Computed values

r²SCAN with spin–orbit coupling run on ZnWO4 (P21/c), holes (remark: The undoped crystal's own electrons and holes change the coefficient by 10 μV/K or more up to 10¹⁸ per cm³ at 900 K, and the second set's often at heavier doping and lower temperature too. Those values hang on the gap, and on giving electrons and holes the same relaxation time. r2SCAN usually makes a gap too narrow. HSE06 gives these bands a gap of 2.03 eV) finished: peak thermoelectric power factor per relaxation time at 300 K = 9.1 ×10¹⁰ W/(m K² s), peak thermoelectric power factor per relaxation time at 600 K = 25 ×10¹⁰ W/(m K² s), peak thermoelectric power factor per relaxation time at 900 K = 40 ×10¹⁰ W/(m K² s)
r²SCAN+U run on FeMoO4Cl (P4/nmm) finished: mean local plus induced spin moment per Fe atom = 5 μB
PBEsol run on CoCu11 (#12) finished: bulk elastic modulus = 172 GPa
r²SCAN run on La2IrAg (#11) finished: interband part of Im ε(ω) at a photon energy of 3 eV = 13, interband part of Im ε(ω) at a photon energy of 5 eV = 7.5